Calculated properties

Compound & Space group & Case & Method & Remark & Result \\
\hline
BaRuAs & P4/nmm & - & r2SCAN+rVV10 & - & Ba-5d N(E$_{F}$) per eV per Ba atom 0.84; Ru-4d N(E$_{F}$) per eV per Ru atom 0.59; As-4s N(E$_{F}$) per eV per As atom 0.013; As-4p N(E$_{F}$) per eV per As atom 0.15 \\
perovskite NiYbO$_{3}$ & P2$_{1}$/c, No. 14 & - & r2SCAN+U & - & magnitude of the Yb spin magnetic moment with spin-orbit coupling 0.86 μ_B; net spin moment with SOC 0.09 μB per formula unit \\
SiH3I & P21/c & - & r2SCAN+rVV10 & - & G 3.9 GPa; E-modulus 10.1 GPa; Poisson ratio 0.29; mass per unit volume 2.77 g/cm3; B 7.8 GPa; universal anisotropy index A^U 0.76 \\
Ca$_{2}$SbAs$_{2}$ & P4/mbm, No. 127 & - & r2SCAN+rVV10 & - & plasma frequency ω$_{p}$ 3.05 eV; rms Fermi velocity ⟨v_F²⟩^(1/2) 5.85 ×10⁵ m/s; figure of merit ρ$_{0λ}$ 34.2 ×10⁻¹⁶ Ω m²; lowest Drude plasma frequency 2.24 eV; maximum plasma frequency 4.23 eV; product of resistivity and electron mean free path along the most favourable axis 22.4 ×10⁻¹⁶ Ω m² \\
PtCa$_{3}$Ba & P$\bar{1}$, No. 2 & - & r2SCAN+rVV10 & - & DOS at the Fermi level (SOC included) 0.71 per eV per atom \\
UCu$_{2}$Ba$_{2}$Se$_{5}$ & C2/m, No. 12 & - & r2SCAN+rVV10 & - & formation energy -1.56 eV atom⁻¹ \\
RuTl$_{4}$F$_{6}$ & R$\bar{3}$c, No. 167 & - & r2SCAN & - & mass per unit volume 8.30 g/cm3; formation energy ΔE$_{cp}$ relative to the most competing phases 129 meV atom⁻¹; cohesive energy 3.55 eV atom⁻¹ \\
monoclinic ZrO$_{2}$ & - & Ti-C pair ($\mathrm{Ti_{Zr}}$–$\mathrm{C_{O}}$) & r2SCAN & - & metastable (+5/+4) thermodynamic transition level above the valence band edge 0.77 eV; metastable (+4/+3) thermodynamic transition level above the valence band edge 1.80 eV; metastable (+3/+2) thermodynamic transition level above the valence band edge 1.68 eV; metastable (+2/+1) thermodynamic transition level above the valence band edge 2.43 eV; metastable (+1/0) thermodynamic transition level above the valence band edge 2.56 eV; metastable (0/-1) thermodynamic transition level above the valence band edge 2.45 eV \\
AlAuO$_{2}$ & Pna2$_{1}$, No. 33 & - & HSE06 & - & theoretical smallest valence-to-conduction band gap at the same k-point 3.165 eV; reciprocal of the direction-averaged inverse hole effective mass 1.625 mₑ \\
BiScO$_{3}$–KTaO$_{3}$ heterointerface, pseudomorphic on Ba$_{0.5}$Pb$_{0.5}$SnO$_{3}$(001) & - & - & a dielectric-dependent hybrid + spin-orbit coupling & this method failed a lab check: barrier for electrons & ΔE$_{c}$ (KTaO$_{3}$ relative to BiScO$_{3}$) -0.295 eV \\
RbK2CrF8 & P2/m & - & r2SCAN + spin-orbit coupling & - & orbital moment per Cr atom for M ∥ [1 0.02 −0.76] -0.048 μ_B; orbital moment per Cr atom for M ∥ [0 1 0.01] -0.049 μ_B \\
Ni$_{2}$SiTe$_{4}$ & Pm, No. 6 & - & r2SCAN+rVV10 & - & mass per unit volume 6.78 g/cm3; formation energy ΔE$_{cp}$ relative to the most competing phases 36 meV atom⁻¹; cohesive energy 3.73 eV atom⁻¹; density of states at the Fermi level 0.46 per eV per atom \\
CuAu-I AlGaAs$_{2}$ & - & electron self-trapping & r2SCAN & no self-trapped carrier was found & polaron stabilization energy 0.00 eV \\
Au$_{5}$YLa$_{4}$ & P4/mmm, No. 123 & - & SevenNet-0 (machine-learned potential) & without LO-TO splitting & top zone-centre optical mode 112 cm^-1 \\
InZn$_{2}$SbO$_{6}$ & C2/c, No. 15 & 121Sb Mössbauer parameters & r2SCAN & - & antimony isomer shift referenced to InSb 7.50 mm/s; Sb quadrupole coupling constant 4.23 mm/s; electric field gradient V$_{zz}$ at Sb -9.65 ×10²¹ V/m²; EFG asymmetry parameter η at the Sb site 0.03 \\
GeNb3S6 & P63/mcm & holes & r2SCAN + spin-orbit coupling & The undoped crystal's own electrons and holes change the coefficient by 10 μV/K or more up to 10²¹ per cm³ at 300 K, up to 10²¹ at 600 K and up to 10²¹ at 900 K, and the second set's often at heavier doping and lower temperature too. Those values hang on the overlap, and on giving electrons and holes the same relaxation time. r2SCAN can close a real gap. HSE06 gives these bands no gap & largest ratio of power factor to scattering time at 300 K 1.9 ×10¹⁰ W/(m K² s); largest ratio of power factor to scattering time at 600 K 7.4 ×10¹⁰ W/(m K² s); largest ratio of power factor to scattering time at 900 K 15 ×10¹⁰ W/(m K² s) \\
Fe5Ni6Si & C2/m & - & HSE06 & - & theoretical band-gap energy 0.00 eV \\
Al$_{5}$Au$_{2}$Sr & Immm, No. 71 & - & r2SCAN & - & absorption cross section per particle volume (C$_{abs}$/V) for a small sphere immersed in water, 400 to 700 nm 9.6 μm²/μm³; absorption cross section per particle volume (C$_{abs}$/V) for a small sphere immersed in water, 700 to 1350 nm 4.9 μm²/μm³ \\
Ir$_{2}$Fe & P$\bar{3}$m1, No. 164 & (11$\bar{2}$0) face, film thickness 5.3 Å & MACE-MPA-0 (machine-learned potential) & - & specific surface energy 2.77 J/m^2 \\
amorphous Al$_{32.1}$Na$_{13.1}$O$_{54.8}$ & - & - & r2SCAN+rVV10 & a learned potential made the glass & mass density ρ$_{m}$ 2.747 g/cm3; E-modulus 104.622 GPa; average coordination number of the cations 4.622; average nearest-neighbor bond length 2.002 Å; formation energy per atom -2.985 eV atom⁻¹ \\
Al$_{3}$Ga$_{7}$ & C2/m, No. 12 & - & r2SCAN & - & formation energy 0.12 eV atom⁻¹ \\
WNi5Pt6 & Immm & - & r2SCAN + spin-orbit coupling & - & orbital contribution to the W magnetic moment with spins oriented along the c axis 0.004 μ_B \\
TbKGeS$_{4}$ & P2$_{1}$, No. 4 & mobile electrons & r2SCAN + spin-orbit coupling & - & Seebeck coefficient at 600 K and a carrier concentration of 1e+18 cm⁻³ -682 μV K⁻¹; Seebeck coefficient at 600 K and a carrier concentration of 1e+19 cm⁻³ -484 μV K⁻¹; Seebeck coefficient at 600 K and a carrier concentration of 1e+20 cm⁻³ -288 μV K⁻¹; Seebeck coefficient at 600 K and a carrier concentration of 1e+21 cm⁻³ -98 μV K⁻¹ \\
Ba$_{2}$GeAs$_{2}$ & P2$_{1}$/c, No. 14 & - & r2SCAN+rVV10 & - & phonon free energy at 50 K 21 meV atom⁻¹; phonon free energy at 100 K 15 meV atom⁻¹; phonon free energy at 200 K -12 meV atom⁻¹; phonon free energy at 298 K -51 meV atom⁻¹; phonon free energy at 600 K -213 meV atom⁻¹; phonon free energy at 1000 K -487 meV atom⁻¹ \\
Fe$_{2}$MgCu$_{3}$O$_{8}$ & R$\bar{3}$m, No. 166 & - & r2SCAN+U & - & 450 nm reflectance 23 %; 550 nm reflectance 31 %; 633 nm reflectance 23 %; 650 nm reflectance 22 % \\
Sn$_{2}$HfY$_{2}$Pb$_{6}$Te$_{13}$ & P$\bar{1}$, No. 2 & (10$\bar{1}$) face & r2SCAN+rVV10 & - & specific surface energy 0.39 J/m^2 \\
Pm-3n Nb3Te(111) on P-3m1 HfSe2(0001) & - & - & r2SCAN+rVV10 & - & closest atomic contact across the interface 2.63 Å; interface dipole -1.42 eV \\
RhNbHf$_{2}$ & P4/mmm, No. 123 & - & r2SCAN & - & ħω_p (intraband, unscreened) 4.73 eV; smallest principal Drude plasma energy ħω_p 3.41 eV; lowest plasmon energy 13.88 eV; plasmonic FOM (−Re ε/Im ε) at 633 nm 0.38; solar absorptivity of the opaque material 36 %; VLT (10 nm film) 28 % \\
HfTl$_{2}$Br$_{2}$Cl$_{4}$ & C2/m, No. 12 & - & r2SCAN+rVV10 & - & Bader volume averaged over Tl sites 30.9 Å³; Bader volume averaged over Hf sites 11.6 Å³; Bader volume averaged over Br sites 33.5 Å³; Bader volume averaged over Cl sites 29.1 Å³ \\
BeZnMgS$_{3}$ & Cm, No. 8 & - & r2SCAN+rVV10 & - & formation energy -1.27 eV atom⁻¹ \\
Al$_{2}$Cu$_{4}$AgNi$_{5}$ & Cm, No. 8 & - & MACE-MPA-0 (machine-learned potential) & - & isotropic shear modulus μ (Hill approximation) 59.19 GPa; polycrystalline Young's modulus (Hill) 157.0 GPa; polycrystalline Poisson's ratio ν (Hill average) 0.327; aggregate compressional wave velocity V$_{P}$ 5.334 km/s; polycrystalline transverse sound velocity 2.707 km/s; Θ$_{D}$ (elastic) 392.9 K \\
Ga$_{2}$La$_{6}$N & C2/m, No. 12 & - & r2SCAN & - & formation energy -0.60 eV atom⁻¹ \\